Simulation summary

YScCu₂Ga₂ (P3̄m1, trigonal) by DFT-r2SCAN -> electronic density of states at the Fermi level N(E_F) 0.35 per eV per atom
Zr₈Mn (I4/mmm, tetragonal) by DFT-r2SCAN -> electronic density of states at the Fermi level N(E_F) 1.27 per eV per atom
Fe5Ga3Sn2 (Cmcm) by DFT-r2SCAN -> electronic density of states at the Fermi level N(E_F) 0.49 per eV per atom
ErNiAl (P6̄2m, hexagonal) by DFT-r2SCAN -> electronic density of states at the Fermi level N(E_F) 0.73 per eV per atom
Sr₂Cu₃Zn₂ (C2/m, monoclinic) by DFT-r2SCAN -> electronic density of states at the Fermi level N(E_F) 0.50 per eV per atom
Eu4As2O (I4/mmm) by r2SCAN+rVV10 -> electronic density of states at the Fermi level N(E_F) 0.088 per eV per atom
La2Ir2Cu (Immm) by DFT-r2SCAN -> electronic density of states at the Fermi level N(E_F) 0.56 per eV per atom
Y2Cr4Co3C3 (C2/c) by DFT-r2SCAN -> electronic density of states at the Fermi level N(E_F) 0.53 per eV per atom
Y3GeC (Cmcm) by DFT-r2SCAN -> electronic density of states at the Fermi level N(E_F) 0.38 per eV per atom
Ni₆Cu₅In (P2/m, monoclinic) by DFT-r2SCAN -> electronic density of states at the Fermi level N(E_F) 0.66 per eV per atom
Hf₆PdIn₂ (P6̄2m, hexagonal) by DFT-r2SCAN -> electronic density of states at the Fermi level N(E_F) 0.71 per eV per atom
Y₂V₄Fe₃C₃ (C2/c, monoclinic) by DFT-r2SCAN -> electronic density of states at the Fermi level N(E_F) 0.57 per eV per atom
Sr2Pt3GaSi4 (P-4m2) by DFT-r2SCAN -> electronic density of states at the Fermi level N(E_F) 0.34 per eV per atom
Ni₇Ir₃Si₄ (C2/m, monoclinic) by DFT-r2SCAN -> electronic density of states at the Fermi level N(E_F) 0.57 per eV per atom
Mg₂In₅ (C2/c, monoclinic) by DFT-r2SCAN -> electronic density of states at the Fermi level N(E_F) 0.45 per eV per atom
Ca₅MgGa₆ (Immm, orthorhombic) by DFT-r2SCAN -> electronic density of states at the Fermi level N(E_F) 0.31 per eV per atom
Ti₂Pd₆Cu (Fmmm, orthorhombic) by DFT-r2SCAN -> electronic density of states at the Fermi level N(E_F) 0.51 per eV per atom
Pd₄Pt₅Zn (P4/mmm, tetragonal) by DFT-r2SCAN -> electronic density of states at the Fermi level N(E_F) 1.44 per eV per atom
La3Cu2In7 (R-3m) by DFT-r2SCAN -> electronic density of states at the Fermi level N(E_F) 0.45 per eV per atom
Zr₄In₂CP (P3̄m1, trigonal) by DFT-r2SCAN -> electronic density of states at the Fermi level N(E_F) 0.43 per eV per atom
CaY₃Te₄ (Cmmm, orthorhombic) by r2SCAN+rVV10 -> electronic density of states at the Fermi level N(E_F) 0.51 per eV per atom
Y₆Rh₅Zn (Immm, orthorhombic) by DFT-r2SCAN -> electronic density of states at the Fermi level N(E_F) 0.50 per eV per atom
CrMnAl₄ (P4/mmm, tetragonal) by DFT-r2SCAN -> electronic density of states at the Fermi level N(E_F) 0.31 per eV per atom
BaSr₃Pt₈ (R3m, rhombohedral) by DFT-r2SCAN -> electronic density of states at the Fermi level N(E_F) 0.58 per eV per atom
TiNb2Ir (Ama2) by DFT-r2SCAN -> electronic density of states at the Fermi level N(E_F) 0.71 per eV per atom
C15 ZrNi₂ by DFT-r2SCAN -> electronic density of states at the Fermi level N(E_F) 0.97 per eV per atom
Rb₅Tl₉ (P6̄2m, hexagonal) by DFT-r2SCAN -> electronic density of states at the Fermi level N(E_F) 0.44 per eV per atom
PbEuBr₄ (R3̄m, rhombohedral) by r2SCAN+rVV10 -> electronic density of states at the Fermi level N(E_F) 0.12 per eV per atom
La₄Sb₂TeS (Imma, orthorhombic) by r2SCAN+rVV10 -> electronic density of states at the Fermi level N(E_F) 0.41 per eV per atom
ZrWB₂ (Amm2, orthorhombic) by DFT-r2SCAN -> electronic density of states at the Fermi level N(E_F) 0.18 per eV per atom
BaRh₅As₃ (Cmcm, orthorhombic) by DFT-r2SCAN -> electronic density of states at the Fermi level N(E_F) 0.45 per eV per atom
MgZr₄Rh (P4/mmm, tetragonal) by DFT-r2SCAN -> electronic density of states at the Fermi level N(E_F) 0.70 per eV per atom